Simulation summary

formula & space group & theory & mean Bader charge (Na) [e] & mean Bader charge (Sc) [e] & mean Bader charge (V) [e] & mean Bader charge (Cl) [e] \\
\hline
Cl6 Na1 Sc1 V1 & No. 163 & r2SCAN+U & 0.90 & 2.03 & 1.46 & -0.73 \\